We ran r2SCAN+rVV10 on indium antimonide (InSb) (space group P3̄m1) and found that its cell volume V is 419.9 Å³ and its number of formula units Z is 6. We ran r2SCAN+D3(BJ) on magnesium tantalate (MgTa₂O₆) (space group Amm2) and found that its conventional cell volume (18 atoms) is 303.0 Å³. When Ca4Te3Br2 (space group C2/m) is calculated with r2SCAN+rVV10, the cell volume (18 atoms) is 601.9 Å³. When cubic K₂O₃Sn₂ is calculated with DFT (r2SCAN), the cell volume V is 584.9 Å³ and the number of formula units Z is 4. When AlGeS (space group R3̄m) is calculated with PET-OMat-S+D3(BJ) (machine-learned potential), the unit-cell volume (hexagonal axes) is 392.5 Å³ and the number of atoms in the cell is 18. When La₂PSe (space group R3̄m) is calculated with r2SCAN+rVV10, the volume of the conventional unit cell (hexagonal axes, Z = 3) is 334.4 Å³. When AgSbSe (space group C2/m) is calculated with hybrid DFT (HSE06), the volume of the conventional unit cell is 322.4 Å³ and the number of atoms in the cell is 12. We ran DFT (r2SCAN) on Ag4P2O7 (space group Cm) and found that its unit-cell volume (26 atoms) is 386.6 Å³. We ran DFT (PBEsol) on yttrium(III) selenide (Y₂Se₃) (space group P3̄m1) and found that its cell volume is 129.0 Å³ and its number of formula units Z is 1. We ran r2SCAN+rVV10 on CuNbO₃ (space group C2/m) and found that its unit-cell volume is 530.8 Å³ and its number of atoms in the cell is 40. We ran HSE12 on Cs₂F₄Nb (space group I4/mmm) (remark: doubtful: this method may have relaxed the cell to another structure than the given one) and found that its volume of the unit cell (14 atoms) is 287.7 Å³ and its volume per atom is 20.55 Å³. When Cs2FI (space group R-3m) is calculated with DFT (PBEsol), the unit cell volume (hexagonal axes) is 455.7 Å³ and the number of atoms in the cell is 12. We ran DFT (LDA) on NaCa2TaO5 (space group Immm) and found that its cell volume V (18 atoms) is 242.9 Å³. We ran optB88-vdW on SrRu2O6 (space group P-31m) and found that its volume of the conventional unit cell (9 atoms) is 123.1 Å³ and its volume per atom is 13.68 Å³. When Ba2Ag3Se2Te2 (space group I4/mmm) is calculated with DFT (r2SCAN), the unit cell volume (Z = 2) is 543.4 Å³. When FeTi₃ (space group Pm3̄n) is calculated with DFT (r2SCAN), the volume of the unit cell (8 atoms) is 117.5 Å³. We ran N12 on Nb6W (space group C2/m) and found that its volume of the unit cell (14 atoms) is 243.4 Å³. We ran DFT (r2SCAN) on AlGa₈Zn₂ (space group C2/m) and found that its unit cell volume (22 atoms) is 409.4 Å³ and its volume per atom is 18.61 Å³. We ran DFT (PBEsol) on FeMgIn3 (space group Pm-3m) (remark: not the ground state; doubtful) and found that its cell volume is 118.6 Å³, its number of formula units Z is 1 and its volume per atom is 23.73 Å³. When GaMgPd₂ (space group P4/mmm) is calculated with DFT (r2SCAN), the cell volume (4 atoms) is 59.65 Å³ and the volume per atom is 14.91 Å³. We ran SevenNet-0 (machine-learned potential) on C₂Ta₂Ti (space group Immm) and found that its volume of the conventional unit cell is 127.1 Å³, its number of atoms in the cell is 10 and its volume per atom is 12.71 Å³. When Au₂La (space group Imma) is calculated with DFT (PBEsol), the volume of the conventional unit cell (12 atoms) is 275.0 Å³. We ran PET-MAD-S 1.6 (machine-learned potential) on AgAsBa (space group P6₃/mmc) and found that its volume of the conventional unit cell (6 atoms) is 166.7 Å³. We ran PBE+U on C₂Fe₁₄Gd₂Zn₃ (space group C2/m) and found that its cell volume (42 atoms) is 540.5 Å³ and its volume per atom is 12.87 Å³.